First-principles data

| compound | symmetry | functional | result |
|---|---|---|---|
| rubidium lithium gold antimonide RbLi2Au2Sb2 | R-3m | r2SCAN+rVV10 | rubidium 4p occupation number per atom 6.0; centroid of the occupied Rb 4p PDOS (E_F = 0) -11.73 eV; gold 5d occupation number per atom 9.7; centroid of the occupied Au 5d PDOS (E_F = 0) -4.39 eV; antimony 5s occupation number per atom 1.7; centroid of the occupied Sb 5s PDOS (E_F = 0) -9.02 eV |
| Ba2In2Bi3 | C2/m | r2SCAN+rVV10 | barium 5p occupation number per atom 6.0; centroid of the occupied Ba 5p PDOS (E_F = 0) -14.21 eV; indium 5s occupation number per atom 1.4; centroid of the occupied In 5s PDOS (E_F = 0) -5.18 eV; indium 5p occupation number per atom 1.8; bismuth 6s occupation number per atom 1.7 |
| Sc-In-Sn compound Sc4In3Sn | Pmm2 | r²SCAN | tin 5s occupation number per atom 1.4; centroid of the occupied Sn 5s PDOS (E_F = 0) -7.64 eV; tin 5p occupation number per atom 3.2; centroid of the occupied Sn 5p PDOS (E_F = 0) -2.52 eV |
| C11H16N4O | P-1 | r2SCAN+rVV10 | nitrogen 2p occupation number per atom 3.2; occupied N 2p band center relative to the valence band maximum -4.59 eV |
| KTlHfTe3 | P21/m | r2SCAN+rVV10 | potassium 3p occupation number per atom 6.0; occupied K 3p band center relative to the valence band maximum -14.42 eV; thallium 6s occupation number per atom 1.9; occupied Tl 6s band center relative to the valence band maximum -5.09 eV; thallium 6p occupation number per atom 1.1; hafnium 5d occupation number per atom 2.7 |
| yttrium telluride YTe5 | Cmcm | r2SCAN+rVV10 | yttrium 4d occupation number per atom 2.1; tellurium 5s occupation number per atom 1.9; centroid of the occupied Te 5s PDOS (E_F = 0) -10.84 eV; tellurium 5p occupation number per atom 4.1; centroid of the occupied Te 5p PDOS (E_F = 0) -2.43 eV |
| calcium lanthanum yttrium selenide Ca2LaYSe4 | P2/m | r2SCAN+rVV10 | lanthanum 5d occupation number per atom 2.2; lanthanum 4f occupation number per atom 0.2; centroid of the occupied La 4f PDOS (E_F = 0) -2.97 eV; yttrium 4d occupation number per atom 2.1; selenium 4p occupation number per atom 4.9; centroid of the occupied Se 4p PDOS (E_F = 0) -4.57 eV |
| Pt-Cu-Ga compound Pt6CuGa2 | P4_2/mnm | r²SCAN | platinum 5d occupation number per atom 9.0; centroid of the occupied Pt 5d PDOS (E_F = 0) -3.37 eV; copper 3d occupation number per atom 9.7; centroid of the occupied Cu 3d PDOS (E_F = 0) -2.58 eV; gallium 4s occupation number per atom 1.2; centroid of the occupied Ga 4s PDOS (E_F = 0) -7.86 eV |
| CaFe3Si2 | P63/mmc | r²SCAN | iron 3d occupation number per atom 6.9; centroid of the occupied Fe 3d PDOS (E_F = 0) -2.47 eV; silicon 3p occupation number per atom 3.4; centroid of the occupied Si 3p PDOS (E_F = 0) -3.30 eV |
| Gd2InSbO7 | Imma | r²SCAN | indium 5p occupation number per atom 0.7; occupied In 5p band center relative to the valence band maximum -3.23 eV; antimony 5s occupation number per atom 0.7; occupied Sb 5s band center relative to the valence band maximum -8.12 eV; antimony 5p occupation number per atom 1.1; occupied Sb 5p band center relative to the valence band maximum -4.85 eV |
| calcium manganese tungsten nitride Ca2MnWN4 | Pmn2_1 | r²SCAN | manganese 3d occupation number per atom 5.2; occupied Mn 3d band center relative to the valence band maximum -2.10 eV; tungsten 5d occupation number per atom 3.6; occupied W 5d band center relative to the valence band maximum -4.11 eV; nitrogen 2p occupation number per atom 4.4; occupied N 2p band center relative to the valence band maximum -2.88 eV |
| cesium cadmium bromide Cs6CdBr8 | Fm-3m | r2SCAN+rVV10 | cesium 5p occupation number per atom 6.0; occupied Cs 5p band center relative to the valence band maximum -6.46 eV; cadmium 4d occupation number per atom 10; occupied Cd 4d band center relative to the valence band maximum -6.48 eV; bromine 4p occupation number per atom 5.8; occupied Br 4p band center relative to the valence band maximum -0.53 eV |
| Nb-V-Ir compound NbV2Ir | Ama2 | r²SCAN | niobium 4d occupation number per atom 4.4; centroid of the occupied Nb 4d PDOS (E_F = 0) -2.68 eV; vanadium 3d occupation number per atom 3.9; centroid of the occupied V 3d PDOS (E_F = 0) -1.88 eV; iridium 5d occupation number per atom 7.8; centroid of the occupied Ir 5d PDOS (E_F = 0) -3.87 eV |
| Pt-Ni-Sn compound Pt2NiSn | P4/mmm | r²SCAN | tin 5p occupation number per atom 2.6; centroid of the occupied Sn 5p PDOS (E_F = 0) -5.17 eV |
| SrNiPdGa2 | I-4m2 | r²SCAN | nickel 3d occupation number per atom 8.9; centroid of the occupied Ni 3d PDOS (E_F = 0) -1.65 eV; palladium 4d occupation number per atom 9.3; centroid of the occupied Pd 4d PDOS (E_F = 0) -3.56 eV; gallium 4s occupation number per atom 1.4; centroid of the occupied Ga 4s PDOS (E_F = 0) -6.47 eV |
| Ca-Pd-Zn-Ga compound Ca2PdZn4Ga3 | P-4m2 | r²SCAN | palladium 4d occupation number per atom 9.5; centroid of the occupied Pd 4d PDOS (E_F = 0) -3.05 eV; zinc 3d occupation number per atom 10; centroid of the occupied Zn 3d PDOS (E_F = 0) -7.53 eV; gallium 4s occupation number per atom 1.6; centroid of the occupied Ga 4s PDOS (E_F = 0) -6.47 eV |
| Ba2YPuO6 | I4/m | r2SCAN+U | barium 5p occupation number per atom 5.9; occupied Ba 5p band center relative to the valence band maximum -11.20 eV; yttrium 4d occupation number per atom 1.3; occupied Y 4d band center relative to the valence band maximum -2.59 eV; plutonium 6d occupation number per atom 1.7; occupied Pu 6d band center relative to the valence band maximum -2.97 eV |
| cesium niobium sulfide CsNbS4 | C2/c | r2SCAN+rVV10 | cesium 5p occupation number per atom 6.0; occupied Cs 5p band center relative to the valence band maximum -7.76 eV; niobium 4d occupation number per atom 3.8; sulfur 3p occupation number per atom 4.5; occupied S 3p band center relative to the valence band maximum -2.46 eV |
| yttrium zirconium aluminum nitride Y2Zr4Al3N3 | C2/c | r²SCAN | yttrium 4d occupation number per atom 1.8; centroid of the occupied Y 4d PDOS (E_F = 0) -2.63 eV; zirconium 4d occupation number per atom 2.8; centroid of the occupied Zr 4d PDOS (E_F = 0) -2.78 eV; aluminum 3p occupation number per atom 2.4; centroid of the occupied Al 3p PDOS (E_F = 0) -2.64 eV |
| barium terbium silver sulfide BaTbAgS3 | C2/m | r2SCAN+rVV10 | silver 4d occupation number per atom 9.9; occupied Ag 4d band center relative to the valence band maximum -3.33 eV; barium 5p occupation number per atom 6.0; occupied Ba 5p band center relative to the valence band maximum -12.41 eV; terbium 5d occupation number per atom 1.8; sulfur 3p occupation number per atom 5.0 |
| Sc-Pt-Ga compound ScPtGa4 | Cmcm | r²SCAN | gallium 4p occupation number per atom 2.2; centroid of the occupied Ga 4p PDOS (E_F = 0) -4.05 eV |
| Pt-Ga-Bi compound Pt5GaBi | P4/mmm | r²SCAN | platinum 5d occupation number per atom 9.0; centroid of the occupied Pt 5d PDOS (E_F = 0) -3.43 eV; gallium 4s occupation number per atom 1.2; centroid of the occupied Ga 4s PDOS (E_F = 0) -7.66 eV; gallium 4p occupation number per atom 2.2; centroid of the occupied Ga 4p PDOS (E_F = 0) -5.15 eV |
| Ag3Ru(NH3)6(CN)6·2H2O | P-1 | r2SCAN+rVV10 | silver 4d occupation number per atom 9.7; occupied Ag 4d band center relative to the valence band maximum -3.11 eV; ruthenium 4d occupation number per atom 6.5; occupied Ru 4d band center relative to the valence band maximum -1.68 eV; carbon 2p occupation number per atom 2.6; occupied C 2p band center relative to the valence band maximum -3.76 eV |
| lanthanum gallium silicide LaGaSi | P6_3/mmc | r²SCAN | gallium 4p occupation number per atom 2.2; centroid of the occupied Ga 4p PDOS (E_F = 0) -3.61 eV; silicon 3p occupation number per atom 2.8; centroid of the occupied Si 3p PDOS (E_F = 0) -3.51 eV |
| Ba-La-In compound BaLaIn | P4/nmm | r²SCAN | barium 5p occupation number per atom 5.9; centroid of the occupied Ba 5p PDOS (E_F = 0) -14.50 eV; lanthanum 5d occupation number per atom 2.2; centroid of the occupied La 5d PDOS (E_F = 0) -1.32 eV; lanthanum 4f occupation number per atom 0.1; centroid of the occupied La 4f PDOS (E_F = 0) -0.69 eV |
| Y-Pt-Ga compound Y2PtGa | P4/mmm | r²SCAN | yttrium 4d occupation number per atom 2.0; centroid of the occupied Y 4d PDOS (E_F = 0) -2.65 eV; platinum 5d occupation number per atom 9.0; centroid of the occupied Pt 5d PDOS (E_F = 0) -3.50 eV; gallium 4s occupation number per atom 1.2; centroid of the occupied Ga 4s PDOS (E_F = 0) -6.44 eV |
| potassium phosphide K2P | R-3m | r2SCAN+rVV10 | potassium 3p occupation number per atom 6.0; occupied K 3p band center relative to the valence band maximum -15.30 eV; phosphorus 3p occupation number per atom 4.4; occupied P 3p band center relative to the valence band maximum -1.72 eV |
| La-Mg-Pd-Zn compound La2MgPd4Zn3 | P-4m2 | r²SCAN | zinc 3d occupation number per atom 10; centroid of the occupied Zn 3d PDOS (E_F = 0) -7.35 eV |
| AgCuSn2S4 | Fmm2 | r²SCAN | silver 4d occupation number per atom 9.9; centroid of the occupied Ag 4d PDOS (E_F = 0) -3.83 eV; copper 3d occupation number per atom 9.7; centroid of the occupied Cu 3d PDOS (E_F = 0) -1.93 eV; tin 5s occupation number per atom 1.5; centroid of the occupied Sn 5s PDOS (E_F = 0) -7.19 eV |
| W-Mo-Cr compound WMoCr2 | P4/mmm | r²SCAN | tungsten 5d occupation number per atom 4.9; centroid of the occupied W 5d PDOS (E_F = 0) -3.12 eV; molybdenum 4d occupation number per atom 5.2; centroid of the occupied Mo 4d PDOS (E_F = 0) -2.99 eV; chromium 3d occupation number per atom 5.2; centroid of the occupied Cr 3d PDOS (E_F = 0) -2.32 eV |
| Ti-Pt-Ga compound Ti5Pt4Ga | P4/mmm | r²SCAN | titanium 3d occupation number per atom 2.9; centroid of the occupied Ti 3d PDOS (E_F = 0) -2.10 eV; platinum 5d occupation number per atom 8.9; centroid of the occupied Pt 5d PDOS (E_F = 0) -4.20 eV; gallium 4s occupation number per atom 1.1; centroid of the occupied Ga 4s PDOS (E_F = 0) -6.98 eV |
| Rb2ICl | R-3m | r2SCAN+rVV10 | rubidium 4p occupation number per atom 6.0; occupied Rb 4p band center relative to the valence band maximum -9.43 eV; iodine 5p occupation number per atom 5.7; occupied I 5p band center relative to the valence band maximum -0.48 eV; chlorine 3p occupation number per atom 5.8; occupied Cl 3p band center relative to the valence band maximum -1.54 eV |